BaPtGe3 (space group I4mm) | DFT-PBE | magnetic moment 0.0 μB per atom